Ca2Zn4AlGe3 (P-4m2), Ni substituting for Zn (site 3 of 3), 1 in 16; HSE06; substitutional energy: -0.97 eV
LuNiP (#194); r2SCAN; Im ε_inter at ħω = 3 eV: 6.6; Im ε_inter at ħω = 5 eV: 9.3
Mn2HF3 (#84); r2SCAN; mean atomic volume: 12.1 Å³ per atom
ScZrNi2 (#225); PBEsol; calculated energy gap: 0.00 eV
Rb2AgPu3O12 (#166); r2SCAN+U; volume magnetization μ0M: 0.037 T
BaFePtP2 (#22); optB88-vdW (remark: doubtful: it includes the strain energy of another functional's geometry); E_f: -0.80 eV/atom
Aurivillius-phase BaBi2Nb2O9, electron transport; r2SCAN with spin–orbit coupling; maximum PF/τ at 300 K: 8.4 ×10¹⁰ W/(m K² s); maximum PF/τ at 600 K: 25 ×10¹⁰ W/(m K² s); maximum PF/τ at 900 K: 43 ×10¹⁰ W/(m K² s)
CdHfF6 (Fm-3m); r2SCANh; calculated energy gap: 7.72 eV
Rb3Y2(AsO4)3 (C2), no spin; r2SCAN; mean atomic volume: 15.7 Å³ per atom
ErAl2Ge2 (#164), (10-12) surface plane, top layer Ge, then Al; r2SCAN; WF: 4.21 eV
double perovskite Ba2InNbO6, nitrogen dopant on an oxygen site (N_{O}); HSE06; charge-state transition level (3+/2+) referenced to the VBM: 0.70 eV; charge-state transition level (3+/2+) under the CBM: 4.42 eV; charge-state transition level (2+/0) referenced to the VBM: 1.65 eV; charge-state transition level (2+/0) under the CBM: 3.47 eV; charge-state transition level (0/-) referenced to the VBM: 1.72 eV; charge-state transition level (0/-) under the CBM: 3.40 eV
Ti8Ta6Al (#148), (0001) surface plane, 11.2 Å film; HSE06; calculated energy gap: 0.00 eV